Simulation summary

r²SCAN+rVV10 predicts that orthorhombic Ba₅Bi₂Sn [Pnma, orthorhombic] has a calculated least direct gap of 0.69 eV and a calculated band gap with spin-orbit coupling of 0.44 eV.
HSE06 hybrid DFT gives tetragonal K₂SnTe₄Zn [I4̄2m, tetragonal] a calculated least direct gap of 1.60 eV.
HSE06 hybrid DFT gives tetragonal Pt₅Sn₅Ta₄ [I4̄, tetragonal] a calculated least direct gap of 1.91 eV, a calculated band gap with spin-orbit coupling of 1.42 eV and a calculated least direct gap with spin-orbit coupling of 1.84 eV.
HSE06 hybrid DFT predicts that monoclinic C₁₄H₁₄BrNO₅ [P2₁, monoclinic] has a calculated least direct gap of 2.92 eV and a calculated band gap with spin-orbit coupling of 2.92 eV.
HSE06 hybrid DFT predicts that tetragonal K₂Pd₂Se [I4/mmm, tetragonal] has a calculated least direct gap of 1.30 eV and a calculated band gap with spin-orbit coupling of 1.17 eV.
HSE06 hybrid DFT gives trigonal AtO₆RhSr [P312, trigonal] a calculated least direct gap of 1.66 eV, a calculated band gap with spin-orbit coupling of 1.47 eV and a calculated least direct gap with spin-orbit coupling of 1.59 eV.
HSE06 hybrid DFT gives monoclinic AgCl₆Hf [C2/m, monoclinic] a calculated least direct gap of 1.49 eV and a calculated band gap with spin-orbit coupling of 1.43 eV.
HSE06 hybrid DFT gives monoclinic C₁₀H₈Br₂CdI₂N₂ [P2₁/c, monoclinic] a calculated least direct gap of 3.86 eV, a calculated band gap with spin-orbit coupling of 3.54 eV and a calculated least direct gap with spin-orbit coupling of 3.76 eV.